- tetragonal AlB2In3La2Ru4 (space group I4mm, No. 107): PBEsol conventional cell volume 427.4 Å³, number of atoms in the cell 24
- rock-salt neptunium monotelluride: LDA volume of the conventional unit cell 220.4 Å³, number of formula units Z 4
- trigonal CoIr2RuSi2 (space group P3m1, No. 156): PET-OMat-S (machine-learned potential) cell volume V (12 atoms) 158.1 Å³
- monoclinic MoN2Ti (space group P21/m, No. 11): r²SCAN volume of the unit cell (8 atoms) 78.16 Å³
- rhombohedral Cd3Hg2SeTe4 (space group R3m, No. 160): Stillinger-Weber (force field) volume of the conventional unit cell (hexagonal axes) 977.4 Å³, number of formula units Z 3, volume per atom 32.58 Å³
- orthorhombic KNO (space group Imm2, No. 44): r2SCAN+rVV10 volume of the unit cell 451.0 Å³, number of atoms in the cell 24
- monoclinic C16F8I2 (space group P21/c, No. 14): rVV10 unit cell volume 768.3 Å³, number of formula units Z 2
- Bi16GeSi11O47(O2) (space group P1): HSE06 unit cell volume (Z = 1) 1133 Å³, volume per atom 14.71 Å³
- cubic CdPtRhSc (space group F-43m, No. 216): WC cell volume 263.0 Å³, number of formula units Z 4
- hexagonal Ag2FeZr6 (space group P-62m, No. 189): r²SCAN unit cell volume (Z = 1) 183.6 Å³
- orthorhombic TaW (space group Cmmm, No. 65): r²SCAN unit cell volume (4 atoms) 67.41 Å³
- orthorhombic Al2Cu2Zn (space group Pmmn, No. 59): PBEsol volume of the unit cell (Z = 2) 143.2 Å³
- GaAlN2 (space group P3m1): PBEsol cell volume V (8 atoms) 87.32 Å³
- Hf5WZn2 (space group I4/mmm): MS-B86bl unit cell volume (16 atoms) 301.4 Å³, volume per atom 18.84 Å³
- cubic AlCu (space group Pm-3m, No. 221): PBE cell volume 26.85 Å³, number of atoms in the cell 2
- Cs6PAs (space group P-6m2): PET-OMat-S (machine-learned potential) cell volume V (8 atoms) 399.1 Å³